We ran r2SCAN meta-GGA on Zn$_2$Cd$_4$SeTe$_5$ [Pmm2, #25] and found that its hole mass (harmonic mean over directions) is 0.218 m_e.
When layered lithium cobalt oxide ((10-10) biaxial strain, ε = -3%) is calculated with DFT (PBEsol) (remark: doubtful), the hole mass (harmonic mean over directions) is 3.680 m_e and the mean in-plane stress, positive in tension is -10.92 GPa.
When AlBPSb [P3m1, #156] is calculated with r2SCAN meta-GGA, the hole mass (harmonic mean over directions) is 0.270 m_e.
Experiment gives unstrained CdS (wurtzite, P63mc) a hole mass of 0.8 m_e. We ran revTPSS on zinc-blende CdS (-1.2% biaxial strain in the (001) plane) and found that its hole mass (harmonic mean over directions) is 0.307 m_e, its energy relative to the unstrained cell is 1.098 meV/atom and its mean in-plane stress, positive in tension is -0.518 GPa.
As measured, unstrained SiC (phase not stated) has a hole mass of 1 m_e. We ran DFT-LDA on 8H-SiC (+3% biaxial strain in the (10-10) plane) and found that its hole mass (harmonic mean over directions) is 0.599 m_e.
We ran GLLB-SC on cadmium mercury zinc sulfide (CdHg$_3$Zn$_2$S$_6$) [P3m1, #156] and found that its hole mass (harmonic mean over directions) is 0.288 m_e.
We ran r2SCAN meta-GGA on zinc-blende BP (at 5 GPa) and found that its hole mass (harmonic mean over directions) is 0.259 m_e.
When rubidium barium iodide (RbBaI$_3$) [Pnma, #62] is calculated with RPBE (remark: doubtful), the hole mass (harmonic mean over directions) is 0.969 m_e.